First-principles data

Formula, Symmetry, Case, Method, Remark, Result
MgCdZn2Se4, I-42m, "interstitial H, in the growth that favours it most", r²SCAN+rVV10 with HSE06 band edges, -, formation energy with Fermi level at valence band top (charge +1) 0.57 eV; formation energy with Fermi level at valence band top (charge -1) 3.81 eV
Rb2NaAl6F21, C2, "Nd on Na's site, in the growth that favours it most", r²SCAN with HSE06 band edges, "further charges may be stable; By its imaginary polar vibration the perfect crystal would distort at 0 K, and these numbers are for the undistorted form", formation energy with Fermi level at valence band top (charge +2) -12.17 eV; formation energy with Fermi level at valence band top (charge +1) -4.37 eV; formation energy with Fermi level at valence band top (charge 0) 5.13 eV
Sr4As2O, I4/mmm, "substitutional C impurity at the As site, in the growth that favours it most", r²SCAN+rVV10 with HSE06 band edges, -, formation energy with Fermi level at valence band top (charge +1) 2.15 eV; formation energy with Fermi level at valence band top (charge 0) 2.58 eV; formation energy with Fermi level at valence band top (charge -1) 3.69 eV
MgZnO2, R-3m, "substitutional N impurity at the O site, in the growth that favours it most", r²SCAN with HSE06 band edges, -, formation energy with Fermi level at valence band top (charge 0) 2.97 eV; formation energy with Fermi level at valence band top (charge -1) 4.86 eV
pyrite-type MgTe2, Pa-3, "interstitial H, in the growth that favours it most", r²SCAN+rVV10 with HSE06 band edges, -, formation energy with Fermi level at valence band top (charge +1) 1.16 eV; formation energy with Fermi level at valence band top (charge 0) 2.14 eV; formation energy with Fermi level at valence band top (charge -1) 2.79 eV
double perovskite Cs2NaScF6, -, "substitutional O impurity at the F site, in the growth that favours it most", r²SCAN with HSE06 band edges, -, formation energy with Fermi level at valence band top (charge +2) -0.57 eV; formation energy with Fermi level at valence band top (charge 0) 1.55 eV; formation energy with Fermi level at valence band top (charge -1) 6.14 eV
Cu2Ga2Te3S, C2, "interstitial H, in the growth that favours it most", r²SCAN+rVV10 with HSE06 band edges, -, formation energy with Fermi level at valence band top (charge +1) 1.33 eV; formation energy with Fermi level at valence band top (charge -1) 2.74 eV; formation energy with Fermi level at valence band top (charge -2) 4.71 eV; formation energy with Fermi level at valence band top (charge -3) 6.50 eV
zinc-blende gallium arsenide, F-43m, "interstitial Mg, in the growth that favours it most", r²SCAN with HSE06 band edges, -, formation energy with Fermi level at valence band top (charge +2) 0.65 eV; formation energy with Fermi level at valence band top (charge +1) 1.98 eV; formation energy with Fermi level at valence band top (charge 0) 3.33 eV
BaCaZnP2, Cmc21, "Ca-site vacancy, in the growth that favours it most", r²SCAN+rVV10 with HSE06 band edges, further charges may be stable, formation energy with Fermi level at valence band top (charge +2) 2.29 eV; formation energy with Fermi level at valence band top (charge 0) 2.48 eV; formation energy with Fermi level at valence band top (charge -2) 2.96 eV
Rh2O3(II)-type indium(III) oxide, -, "substitutional vanadium impurity at the In site, in the growth that favours it most", r²SCAN with HSE06 band edges, further charges may be stable, formation energy with Fermi level at valence band top (charge +2) -4.31 eV
Ba(PF6)F, P-1, "substitutional O impurity at the F site, site 2i at 0.4 0.69 0.25, in the growth that favours it most", r²SCAN with HSE06 band edges, -, formation energy with Fermi level at valence band top (charge +1) 0.68 eV; formation energy with Fermi level at valence band top (charge 0) 2.05 eV; formation energy with Fermi level at valence band top (charge -1) 5.05 eV
CuBSeS, Cc, "B-site vacancy, in the growth that favours it most", r²SCAN with HSE06 band edges, -, formation energy with Fermi level at valence band top (charge 0) 2.43 eV; formation energy with Fermi level at valence band top (charge -1) 2.73 eV; formation energy with Fermi level at valence band top (charge -2) 3.42 eV; formation energy with Fermi level at valence band top (charge -3) 4.31 eV